First-principles data

PBEsol gives iron substituting for cobalt (Fe_Co) (site 3 of 3) in Co3NiSi4 (space group P4/mmm) (16.7% Fe doping) an a of 3.896 Å, a unit-cell edge length c of 5.555 Å, an average distance from the dopant site to its 8 nearest neighbors of 2.401 Å and a ΔV_atom/V_atom of 0.164 %.
r²SCAN+rVV10 predicts that Sn2Se3S (space group Pm) has a nearest-neighbour bond length d(Sn–S) of 2.60 Å and a nearest-neighbour bond length d(Sn–Se) of 2.69 Å.
r²SCAN+U gives Ba4YbMn3O12 (space group R-3m) an Yb magnetic moment of -1.08 Bohr magnetons.
r²SCAN gives Mg2Rh2Ga (space group P4/mbm) an abs. cross section per particle volume (small sphere in water, 400–700 nm) of 20 μm²/μm³ and an abs. cross section per particle volume (small sphere in water, 700–1350 nm) of 3.8 μm²/μm³.